Crystal, Symmetry, Functional, Remark, Result
K5Ti6Te12, P1, r²SCAN+rVV10, -, unit-cell volume (Z = 1) 842.9 Å³; volume per atom 36.65 Å³
AgGa4Al3, C2/m, SevenNet-0 (machine-learned potential), doubtful: it relaxed to a cell whose proportions differ from the given one's by over 8%, cell volume (Z = 2) 292.5 Å³
Sn2OClF, Cmme, DFT-r2SCAN, -, volume of the unit cell (20 atoms) 389.4 Å³
MnCu5Sn2, Amm2, DFT-r2SCAN, -, cell volume (Z = 2) 232.3 Å³
Mn3Al2Si3O12 garnet, -, revTPSS, -, unit cell volume (160 atoms) 1578 Å³; volume per atom 9.860 Å³
Sc6Zr2O, C2/m, DFT-PBEsol, -, volume of the conventional unit cell 366.9 Å³; number of formula units Z 2
Mg4SnTe4Se, Cm, DFT-r2SCAN, -, volume of the conventional unit cell (20 atoms) 678.4 Å³
Pd2Au3Ag2Si3, P2/m, DFT-PBEsol, -, unit cell volume (Z = 1) 164.4 Å³
Sc2ZrTi3Nb2C8, C2/m, PET-OMAD-S (machine-learned potential), -, unit cell volume 353.7 Å³; number of atoms in the cell 32
Hg2Zn3SeTe4, Imm2, PET-OMat-S (machine-learned potential), -, cell volume V 622.6 Å³; number of atoms in the cell 20
K2CuVS4, Fddd, DFT-PBE, -, unit-cell volume (Z = 8) 1649 Å³; volume per atom 25.76 Å³
Pt3GaSi2, P21/m, DFT-r2SCAN, -, volume of the conventional unit cell 184.0 Å³; number of formula units Z 2